Computed values

HfRh₂Zr (space group No. 63) by r²SCAN => bulk modulus 181 GPa
r-boron nitride (space group No. 160), under 1.5 GPa pressure by rev-vdW-DF2 => lowest optical phonon at the zone centre (negative if imaginary) 732.2 cm⁻¹